rhombohedral AgAsSe2 (R-3m, no. 166) | r²SCAN with spin–orbit coupling (remark: The undoped crystal's own electrons and holes change the coefficient by 10 μV/K or more up to 10¹⁹ per cm³ at 300 K, up to 10²⁰ at 600 K and up to 10²⁰ at 900 K, and the second set's often at heavier doping and lower temperature too. Those values, of which some even have their sign reversed, hang on the gap, and on giving electrons and holes the same relaxation time. r2SCAN usually makes a gap too narrow. HSE06 gives these bands a gap of 0.36 eV) | undoped electrical conductivity over relaxation time at 300 K: 1.0 ×10¹⁸ per Ω m s | undoped electrical conductivity over relaxation time at 600 K: 9.2 ×10¹⁸ per Ω m s | undoped electrical conductivity over relaxation time at 900 K: 25 ×10¹⁸ per Ω m s
orthorhombic RbC8 (rubidium graphite) (Fddd, no. 70) | HSE06 with spin–orbit coupling | relaxation-time-normalized electrical conductivity of the undoped crystal parallel to the c axis at 300 K: 28 ×10¹⁸ per Ω m s | relaxation-time-normalized electrical conductivity of the undoped crystal parallel to the c axis at 600 K: 27 ×10¹⁸ per Ω m s | relaxation-time-normalized electrical conductivity of the undoped crystal parallel to the c axis at 900 K: 27 ×10¹⁸ per Ω m s
tetragonal KCdSb (P4/nmm, no. 129) | HSE06 with spin–orbit coupling | undoped electrical conductivity over relaxation time at 300 K: 0.16 ×10¹⁸ per Ω m s | undoped electrical conductivity over relaxation time at 600 K: 1.5 ×10¹⁸ per Ω m s | undoped electrical conductivity over relaxation time at 900 K: 3.9 ×10¹⁸ per Ω m s
CsCl-type ruthenium monosilicide (Pm-3m, no. 221) | r²SCAN with spin–orbit coupling (remark: The undoped crystal's own electrons and holes change the coefficient by 10 μV/K or more up to 10²⁰ per cm³ at 300 K, up to 10²¹ at 600 K and up to 10²¹ at 900 K, and the second set's often at heavier doping and lower temperature too. Those values, of which some even have their sign reversed, hang on the overlap, and on giving electrons and holes the same relaxation time. HSE06 gives these bands no gap) | undoped electrical conductivity over relaxation time at 300 K: 610 ×10¹⁸ per Ω m s | undoped electrical conductivity over relaxation time at 600 K: 620 ×10¹⁸ per Ω m s | undoped electrical conductivity over relaxation time at 900 K: 630 ×10¹⁸ per Ω m s
monoclinic BiSnBS4 (P21, no. 4) | r²SCAN with spin–orbit coupling | σ/τ in the direction of maximum conductivity at zero doping and T = 900 K: 0.0017 ×10¹⁸ per Ω m s | second-highest principal conductivity over scattering time at 900 K without doping: 0.0014 ×10¹⁸ per Ω m s | smallest eigenvalue of the σ/τ tensor at zero doping and 900 K: 0.00043 ×10¹⁸ per Ω m s
Cu3AsSe2S2 (C2) | r²SCAN with spin–orbit coupling (remark: The undoped crystal's own electrons and holes change the coefficient by 10 μV/K or more up to 10²¹ per cm³ at 300 K, up to 10²¹ at 600 K and up to 10²¹ at 900 K, and the second set's often at heavier doping and lower temperature too. Those values hang on the overlap, and on giving electrons and holes the same relaxation time. r2SCAN can close a real gap. HSE06 gives these bands a gap of 0.21 eV) | smallest eigenvalue of the σ/τ tensor at zero doping and 300 K: 24 ×10¹⁸ per Ω m s | smallest eigenvalue of the σ/τ tensor at zero doping and 600 K: 27 ×10¹⁸ per Ω m s | smallest eigenvalue of the σ/τ tensor at zero doping and 900 K: 31 ×10¹⁸ per Ω m s
CsCl-type thallium(I) iodide | HSE06 with spin–orbit coupling | undoped electrical conductivity over relaxation time at 900 K: 0.0036 ×10¹⁸ per Ω m s
orthorhombic Cu2GeTe3 (copper germanium telluride) (Imm2, no. 44) | r²SCAN with spin–orbit coupling (remark: The undoped crystal's own electrons and holes change the coefficient by 10 μV/K or more up to 10²¹ per cm³ at 300 K, up to 10²¹ at 600 K and up to 10²¹ at 900 K, and the second set's often at heavier doping and lower temperature too. Those values, of which some even have their sign reversed, hang on the overlap, and on giving electrons and holes the same relaxation time. r2SCAN can close a real gap) | conductivity-to-relaxation-time ratio (undoped, a direction, 300 K): 57 ×10¹⁸ per Ω m s | conductivity-to-relaxation-time ratio (undoped, a direction, 600 K): 63 ×10¹⁸ per Ω m s | conductivity-to-relaxation-time ratio (undoped, a direction, 900 K): 72 ×10¹⁸ per Ω m s | ratio of b-axis electrical conductivity to relaxation time at 300 K without doping: 28 ×10¹⁸ per Ω m s | ratio of b-axis electrical conductivity to relaxation time at 600 K without doping: 29 ×10¹⁸ per Ω m s | ratio of b-axis electrical conductivity to relaxation time at 900 K without doping: 30 ×10¹⁸ per Ω m s
Cd4Te2SeS (I-42m) | r²SCAN with spin–orbit coupling (remark: The undoped crystal's own electrons and holes change the coefficient by 10 μV/K or more up to 10¹⁸ per cm³ at 900 K, and the second set's often at heavier doping and lower temperature too. Those values hang on the gap, and on giving electrons and holes the same relaxation time. r2SCAN usually makes a gap too narrow. HSE06 gives these bands a gap of 1.16 eV) | undoped electrical conductivity over relaxation time at 600 K: 0.0014 ×10¹⁸ per Ω m s | undoped electrical conductivity over relaxation time at 900 K: 0.035 ×10¹⁸ per Ω m s
CuAu-type copper indium telluride | r²SCAN with spin–orbit coupling (remark: The undoped crystal's own electrons and holes change the coefficient by 10 μV/K or more up to 10¹⁸ per cm³ at 300 K, up to 10¹⁹ at 600 K and up to 10²⁰ at 900 K, and the second set's often at heavier doping and lower temperature too. Those values, of which some even have their sign reversed, hang on the gap, and on giving electrons and holes the same relaxation time. r2SCAN usually makes a gap too narrow. HSE06 gives these bands a gap of 0.63 eV) | undoped electrical conductivity over relaxation time at 300 K: 0.023 ×10¹⁸ per Ω m s | undoped electrical conductivity over relaxation time at 600 K: 0.51 ×10¹⁸ per Ω m s | undoped electrical conductivity over relaxation time at 900 K: 1.9 ×10¹⁸ per Ω m s
BaIn2As2 (P2/m) | r²SCAN with spin–orbit coupling (remark: The undoped crystal's own electrons and holes change the coefficient by 10 μV/K or more up to 10¹⁸ per cm³ at 600 K and up to 10¹⁹ at 900 K, and the second set's often at heavier doping and lower temperature too. Those values hang on the gap, and on giving electrons and holes the same relaxation time. r2SCAN usually makes a gap too narrow. HSE06 gives these bands a gap of 0.67 eV) | undoped electrical conductivity over relaxation time at 300 K: 7e-05 ×10¹⁸ per Ω m s | undoped electrical conductivity over relaxation time at 600 K: 0.023 ×10¹⁸ per Ω m s | undoped electrical conductivity over relaxation time at 900 K: 0.19 ×10¹⁸ per Ω m s
trigonal Zn3In2S6 (P3m1, no. 156) | HSE06 with spin–orbit coupling | conductivity-to-relaxation-time ratio (undoped, a direction, 600 K): 0.0031 ×10¹⁸ per Ω m s | conductivity-to-relaxation-time ratio (undoped, a direction, 900 K): 0.057 ×10¹⁸ per Ω m s